According to r2SCAN meta-GGA, TiNb2B4 (space group Immm) has a N(EF) of 0.18 per eV per atom. According to r2SCAN meta-GGA, HfMn₁₀Si₂ (space group Cmcm) has a N(EF) of 0.58 per eV per atom. According to r2SCAN meta-GGA, Ti₄CuInC₂ (space group P6̄m2) has a N(EF) of 0.50 per eV per atom. At the r2SCAN meta-GGA level, Sc₄Pt₃Ga (space group R3̄m) shows a N(EF) of 0.52 per eV per atom.